Calculated properties

MnCo3 (space group Pm-3m); GGA-PBEsol; unit-cell volume 40.65 Å³; number of formula units Z 1
potassium hexaiodoplatinate (space group P4/mnc); CHGNet 0.3.0+D3(BJ) (machine-learned potential); unit cell volume (18 atoms) 641.6 Å³
AcCuSO₆ (space group P312); r2SCAN+rVV10; unit cell volume 108.7 Å³; number of formula units Z 1
boron monoselenide (space group R3m); rev-vdW-DF2; unit cell volume (hexagonal axes) 195.8 Å³; number of atoms in the cell 12
CrTiO₄ (space group I4₁/a); r2SCAN+U; volume of the conventional unit cell (48 atoms) 478.1 Å³
Fe₄CoNi (space group P3m1); r²SCAN; unit cell volume 69.24 Å³; number of formula units Z 1
Hf2Ta3C5 (space group R-3m); GGA-PBEsol; unit cell volume (hexagonal axes, 30 atoms) 342.0 Å³
B2 MoAl; MS2; volume of the unit cell 30.04 Å³; number of atoms in the cell 2
RbZnBr₃ (space group P6₃/mmc); GGA-PBE; unit cell volume 321.8 Å³; number of atoms in the cell 10
Ag₂CuSn (space group P3m1); PET-OMat-S (machine-learned potential); cell volume (Z = 1) 74.36 Å³
α-sodium tetraborate; r²SCAN; volume of the unit cell 581.4 Å³; number of atoms in the cell 52
Cs₂NaAcF₆ (space group Fm3̄m); r²SCAN; unit cell volume 826.4 Å³; number of atoms in the cell 40; volume per atom 20.66 Å³